First-principles data

Ta2W5 in I4/mmm; r2SCAN; lowest optical phonon at the zone centre (negative if imaginary): 73.32 cm⁻¹
Pd5Sn2Sr in Immm; r2SCAN; elastic constant (C44): 14.1 GPa; elastic constant (C55): 36.5 GPa; elastic constant (C66): 10.3 GPa
Ge10Rh4Tm5 in P4/mbm; r2SCAN; shear modulus: 55 GPa; Young's modulus: 144 GPa
FeGe3Ni2 in Pnma, double counting: fixed, bands: r2scan, kelvin: 600; r²SCAN+DMFT at 600 K with a fixed double counting; magnetic ions' share of the states at the poorer edge of the gap by DMFT, taken as 0 if there is no gap or a wide band sets it: 0.00 %
KPuP2S7 in P21/c; r2SCAN; electron mass (at 3° from the normal to the ab plane): 37 m_e
BaO8P2Th in C2/c, 600 K; r2SCAN; lattice thermal conductivity (a): 0.73 W/(m K); lattice thermal conductivity (b): 1.1 W/(m K); lattice thermal conductivity (c): 1.0 W/(m K)
BiO3V in R3c; PBEsol; volume: 12 Å³ per atom
AuMn in P4/mmm, (0 0 1)-oriented surface, top layer a half-occupied layer of Au, then Mn; r2SCAN; outer atoms move out from slab middle (Au): -0.04 Å
SrTeF6 in C2/m; r²SCAN+SOC; valence spin splitting: 0.00 meV; valence spin splitting coefficient α: 0.00 eV Å; conduction spin splitting: 0.00 meV; conduction spin splitting coefficient α: 0.00 eV Å
zircon-type scandium vanadate, at a pressure of 6 GPa; PBEsol; lowest optical phonon at the zone centre (negative if imaginary): 61.43 cm⁻¹
GaLa3MnS7 in P63, 600 K; r2SCAN; median free path (heat carriers): 29 nm; median speed (heat carriers): 2.4 km/s; median lifetime (heat carriers): 7.6 ps
B6Cr2V in P6/mmm; r2SCAN; nearest neighbours (B–B): 1.71 Å; nearest neighbours (Cr–B): 2.30 Å; nearest neighbours (V–B): 2.30 Å
Cu5GaGe in Cmcm; r2SCAN; interband ε2 (3 eV): 13; interband ε2 (5 eV): 7.0
CoLaSi3 in I4mm, (1 0 0)-oriented surface, thickness t = 6.2 Å; PBEsol; density of states within about 0.2 eV of the Fermi level: 0.494 states/eV per atom
La4CrOS6 in Cm; HSE06; calculated band gap: 1.9 eV
U3Si2Ge2 in I4/mmm; optB88-vdW; density of states within about 0.2 eV of the Fermi level: 1.523 states/eV per atom
Al2In2Sr3 in C2/m; r2SCAN; interband ε2 (3 eV): 8.0; interband ε2 (5 eV): 4.6
H6KMnRb2 in Fm-3m; r2SCAN; mean Bader charge (Rb): 0.79 e; mean Bader charge (K): 0.79 e; mean Bader charge (Mn): 1.00 e; mean Bader charge (H): -0.56 e
Be4MgSe5 in I-4; r2SCAN; density: 4.02 g/cm³; energy above competing phases: 38 meV/atom; cohesive energy: 3.96 eV/atom
AgAuCl6Fr2 in I4/mmm; r²SCAN+rVV10; mean Bader basin volume (Fr): 40.7 Å³; mean Bader basin volume (Ag): 18.0 Å³; mean Bader basin volume (Au): 18.9 Å³; mean Bader basin volume (Cl): 28.8 Å³
barium hexafluorostannate (BaSnF6) in R-3, F self-interstitial (F_i); r²SCAN with HSE06 band edges; transition level above valence band (+1/0): 1.70 eV; transition level below conduction band (+1/0): 6.15 eV; transition level above valence band (0/-1): 2.89 eV; transition level below conduction band (0/-1): 4.95 eV
copper(II) molybdate-III; r2SCAN; isochoric specific heat at 298 K: 0.497 J/(g K)
Ga2LiNaTe5Zn in P212121; HSE06; calculated least direct gap: 2.03 eV
CaInSe2 in P4/mmm; r²SCAN+rVV10; field gradient Vzz (Ca): 0.74 ×10²¹ V/m²; field gradient's asymmetry (Ca): 0.00; quadrupole coupling size (Ca): 0.729 MHz; highest NQR line (Ca): 0.156 MHz; field gradient Vzz (In): 1.15 ×10²¹ V/m²; field gradient's asymmetry (In): 0.00
scandium niobate (ScNbO4) in Pnc2; r2SCAN; elastic constant (C11): 295 GPa; elastic constant (C12): 152 GPa; elastic constant (C13): 84.7 GPa; elastic constant (C22): 273 GPa; elastic constant (C23): 141 GPa; elastic constant (C33): 226 GPa
Hf2Ge in I4/mcm, Hf 4f core level, reference: hafnium, in space group 194; r2SCAN; binding energy from the Fermi level: 14.01 eV; binding energy shift: -0.19 eV; initial state part of the shift: -0.28 eV; screening part of the shift: 0.09 eV
SrPbH2O2ClBr in P3m1, -0.8% uniaxial strain along [11-20]; r2SCAN; volume: 19 Å³ per atom
Ir3La2Mn in R-3m, (0001)-oriented surface, top layer La, then 3 Ir; r2SCAN; work function: 1.8 eV
HfTi2AuC in P4/mmm; r2SCAN; interband ε2 (3 eV): 12; interband ε2 (5 eV): 8.5
GeInP in P3m1, under biaxial strain of +0.75% in the (0001) plane; PBEsol+D3(BJ); energy relative to the unstrained cell: 1.175 meV/atom; mean in-plane stress, positive in tension: 1.080 GPa
Pd4SnTe in Cmcm; r2SCAN; electrons per atom (filled shells, Pd 4d): 9.4; band centre from the Fermi level (filled shells, Pd 4d): -3.00 eV; electrons per atom (filled shells, Sn 5s): 1.4; band centre from the Fermi level (filled shells, Sn 5s): -8.24 eV; electrons per atom (filled shells, Sn 5p): 2.5; band centre from the Fermi level (filled shells, Sn 5p): -4.17 eV
Au2CrO2 in P-3m1; HISS; spin polarisation near the Fermi level: 58.91 %; largest spin moment on one atom: 2.612 μB